Sc2Ti2BiSb (Cmcm); SG4; conventional cell volume (24 atoms): 501.4 Å³
BaB2O3F2 (P3, trigonal); PBE; conventional cell volume: 97.52 Å³; number of atoms in the cell: 8
Y4CoRhPd (P2/m, monoclinic); SevenNet-l3i5 (machine-learned potential); conventional cell volume (14 atoms): 326.0 Å³; volume per atom: 23.29 Å³
YCuOSe (P4/nmm); SevenNet-l3i5 (machine-learned potential); conventional cell volume (8 atoms): 133.3 Å³
wurtzite boron phosphide (P6_3mc, hexagonal); SevenNet-0+D3(BJ) (machine-learned potential); conventional cell volume (4 atoms): 45.76 Å³
LiCaAlN2 (P2_1/c, monoclinic); r2SCAN; conventional cell volume: 227.6 Å³; number of atoms in the cell: 20
Ti3Co (C2/m, monoclinic); r2SCAN; conventional cell volume: 118.4 Å³; number of formula units Z: 2
SrRhCoSn2 (P4/nmm, tetragonal); PBEsol; conventional cell volume: 206.1 Å³; number of atoms in the cell: 10
MnFe8 (I4/mmm, tetragonal); r2SCAN; conventional cell volume: 213.8 Å³; number of atoms in the cell: 18
YRhPt4 (Cmmm, orthorhombic); r2SCAN; conventional cell volume: 212.6 Å³; number of atoms in the cell: 12; volume per atom: 17.72 Å³
HgCdS2 (R3m, rhombohedral); PET-OMAD-S (machine-learned potential); conventional cell volume (hexagonal axes): 300.2 Å³; number of atoms in the cell: 12
Sr2Rh (Fm-3m, cubic); PBEsol; conventional cell volume (Z = 4): 372.6 Å³
NbReSi4 (C2/m, monoclinic); PET-OMAD-S (machine-learned potential); conventional cell volume: 162.6 Å³; number of atoms in the cell: 12; volume per atom: 13.55 Å³
AuAlS2 (P42/m); MACE-MPA-0 (machine-learned potential); conventional cell volume: 222.8 Å³; number of formula units Z: 2
HfNbTi2Si4 (Pmmm, orthorhombic); PBEsol; conventional cell volume (8 atoms): 122.1 Å³; volume per atom: 15.26 Å³
TiSnSe4 (P2/m, monoclinic); LDA; conventional cell volume (Z = 1): 138.1 Å³
SiCl4 (I-42m); rVV10; conventional cell volume (10 atoms): 270.3 Å³
NbW2 (P-3m1, trigonal); PBEsol; conventional cell volume: 48.54 Å³; number of atoms in the cell: 3; volume per atom: 16.18 Å³
BaMg2Si2 (I4/mmm, tetragonal); r2SCAN; conventional cell volume (10 atoms): 238.7 Å³; volume per atom: 23.87 Å³
Sc3In3HfSe8 (R-3m, rhombohedral); r2SCAN; conventional cell volume (hexagonal axes, 45 atoms): 1203 Å³
Cd4HgTe5 (Imm2, orthorhombic); r2SCAN; conventional cell volume: 706.1 Å³; number of atoms in the cell: 20
TlGaSeTe (R3m); PET-MAD-S 1.6+D3(BJ) (machine-learned potential); conventional cell volume (hexagonal axes, Z = 3): 362.7 Å³
MgHg2Se3 (Cc, monoclinic); SevenNet-0 (machine-learned potential); conventional cell volume: 710.1 Å³; number of atoms in the cell: 24
cubic calcium titanate (Pm-3m, cubic); r2SCANh; conventional cell volume (5 atoms): 56.70 Å³
Sn2TeO5 (P-421c); HSE06; conventional cell volume (64 atoms): 1167 Å³
Hf2Zr2TiN5 (I4mm); PET-OMat-S (machine-learned potential); conventional cell volume: 230.4 Å³; number of formula units Z: 2
Cu12Sb4S13 tetrahedrite; BEEF-vdW; conventional cell volume: 1160 Å³; number of formula units Z: 2
MoCu3Co2 (P-6m2, hexagonal); r2SCAN; conventional cell volume: 73.76 Å³; number of formula units Z: 1
InGaAs2 (Fdd2, orthorhombic); MACE-MPA-0 (machine-learned potential); conventional cell volume: 853.9 Å³; number of atoms in the cell: 32; volume per atom: 26.68 Å³
InGaBAlAs4 (Pm, monoclinic); HSE06; conventional cell volume: 173.6 Å³; number of formula units Z: 1
UHfTa2C4 (R-3m, rhombohedral); PBE; conventional cell volume (hexagonal axes): 295.2 Å³; number of atoms in the cell: 24
Ni2HfO4 (I4_1/amd, tetragonal); r2SCAN+U; conventional cell volume: 281.4 Å³; number of atoms in the cell: 28; volume per atom: 10.05 Å³